Simulation summary

Formula  Space group  System  experiment  Theory  Remark  Result
Mg2Cu3Ga2  C2/m, #12  -  -  r²SCAN  -  absolute value of the nuclear quadrupole coupling constant of gallium 22.7 MHz; highest Ga NQR frequency 12.6 MHz
Rb2PbO3  Pnma, #62  F atom occupying an O lattice site, site 4c at 0.34 0.25 0.39  -  r2SCAN with HSE06 band edges  further charges may be stable  unpaired electron number in the q = +1 state 0.00; unpaired electron number in the q = 0 state 1
chalcopyrite magnesium silicon phosphide  -  Zr atom occupying a Mg lattice site, 1 in 10  -  GGA-PBEsol  -  substitution energy E_sub 1.37 eV
film of I4_1md niobium arsenide (103) on R-3m KNdS2(10-14)  -  -  -  r2SCAN+rVV10  -  minimum atom–atom distance between film and substrate 2.68 Å; interfacial dipole 1.58 eV
gadolinium oxyselenide  P-3m1, #164  -  -  r²SCAN  -  net magnetic moment μ 0.00 μB/atom
P3121 GaPO4(0001) on R3m KNO3(11-20)  -  -  -  r2SCAN+rVV10  -  minimum atom–atom distance between film and substrate 1.86 Å
Rh3InBi2  P6/mmm, #191  -  -  rev-vdW-DF2  -  average volume per atom 21.1 Å³ per atom
MgVCo2  P4/mmm, #123  -  -  r²SCAN  -  closest V–Co contact distance 2.43 Å; closest Mg–Co contact distance 2.72 Å
Ra2In2O5  Ima2, #46  vanadium atom occupying an In lattice site, site 4b at 0.25 0.56 0.02  -  r2SCAN with HSE06 band edges  further charges may be stable  emission linewidth at 300 K for hole capture by the +1 charge state 0.64 eV
arsenopyrite-type RuAsS  -  (010) surface, AsS-terminated, with 2 Ru beneath  -  r²SCAN  -  specific surface energy 1.30 J m-2
crystalline Pd3Mo/a-Al2O3  -  -  -  r2SCAN with HSE06 band edges  a learned potential made the glass; doubtful  hole Schottky barrier 3.719 eV
CsAuHgTe2  Cmme, #67  -  -  HSE  -  calculated lowest direct bandgap 1.846 eV; orientationally averaged effective hole mass (harmonic average) 0.563 m₀
YAgTe2  P2_12_12_1, #19  -  -  GGA-PBEsol  -  average volume per atom 28.3 Å³ per atom
NiPo2  P-3m1  -  -  r2SCAN+rVV10  -  average atomic basin volume of nickel from Bader analysis 13.8 Å^3; average atomic basin volume of polonium from Bader analysis 30.9 Å^3
cadmium indium selenide  I-42m, #121  -  CdIn2Se4 (tetragonal pseudocubic, P-42m): density = 5.54 g/cm³  r2SCAN+rVV10  -  energy above the ground-state hull 0.0 meV atom⁻¹; cohesive energy 3.20 eV atom⁻¹; mass density 5.50 g/cm3
TiPt3S3Te4Se  Cm, #8  +0.8% biaxial strain in the (100) plane  -  r2SCAN+D3(BJ)  -  electronic density of states near the Fermi level (within about 0.4 eV) 0.249 states/eV per atom; E_strain 1.199 meV atom⁻¹; ⟨σ∥⟩ (tension positive) 1.065 GPa